Cu3Sn (Cmcm, no. 63) / r²SCAN / resistivity times mean free path along worst axis: 14.4 ×10⁻¹⁶ Ω m²
paraelectric LiNbO3 (R-3c, no. 167), conduction electrons / HSE06+SOC / Seebeck coefficient at 600 K (doping 1e+18 per cm³): -716 μV/K / Seebeck coefficient at 600 K (doping 1e+19 per cm³): -518 μV/K / Seebeck coefficient at 600 K (doping 1e+20 per cm³): -322 μV/K / Seebeck coefficient at 600 K (doping 1e+21 per cm³): -139 μV/K
Ba2InAlTe5 (Cmc21, no. 36) / r²SCAN+rVV10 / volume: 35.2 Å³ per atom
GdErH2I4 (P-6m2, no. 187) / r²SCAN+rVV10 / nearest neighbours (Er–H): 2.30 Å / nearest neighbours (Gd–H): 2.30 Å / nearest neighbours (Er–I): 3.10 Å / nearest neighbours (Gd–I): 3.14 Å